First-principles data

formula & symmetry & method & W_ad on Cu(111) (r²SCAN+rVV10) [J/m²] & interface energy with Cu(111) (r2SCAN+rVV10) [J/m²] & ratio of work of adhesion to work of cohesion for the interface with Cu(111) (DFT, r2SCAN+rVV10) \\
\hline
orthorhombic Pt2PdSi (platinum palladium silicide) & Cmcm & r²SCAN+rVV10 & 3.17 & 0.52 & 0.851 \\